Simulation summary

formula & symmetry & functional & result \\
\hline
lead titanium molybdenum oxide (Pb8Ti15MoO40) & Cm & r²SCANh & unit cell volume 1742 Å³; number of formula units Z 2 \\
scandium titanium oxide (ScTiO) & P4/nmm & MACE-MPA-0 (machine-learned potential) & volume of the conventional unit cell 79.32 Å³; number of atoms in the cell 6 \\
Li-Ag compound LiAg2 & P-3m1 & optB88-vdW & cell volume (3 atoms) 51.26 Å³ \\
UB2 & P6/mmm & PBE+D3 & unit cell volume (3 atoms) 32.10 Å³; volume per atom 10.70 Å³ \\
iron rhodium silicide (FeRh4Si2) & R-3m & TPSS & cell volume (hexagonal axes) 286.7 Å³; number of formula units Z 3 \\
Pt-Mg-Al compound Pt6MgAl & Fm-3m & PET-OMat-S (machine-learned potential) & volume of the unit cell (32 atoms) 488.2 Å³ \\
Hg2PbSSe2 & P3m1 & r²SCAN+SOC & unit cell volume 373.7 Å³; number of atoms in the cell 12 \\
HfTiInAl & P4mm & MS2 & cell volume V 73.77 Å³; number of formula units Z 1; volume per atom 18.44 Å³ \\
Cu-Rh-Ti compound Cu2RhTi3 & P4/mmm & r²SCAN & conventional cell volume (6 atoms) 86.98 Å³ \\
Cs2CdGeSO3 & P1 & r²SCAN & unit cell volume (8 atoms) 181.5 Å³ \\
Ti2NbAl5 & I4/mmm & optB88-vdW & cell volume V (16 atoms) 260.7 Å³ \\
YbAl2Ge2 & P-3m1 & r²SCAN+SOC & cell volume 103.5 Å³; number of atoms in the cell 5 \\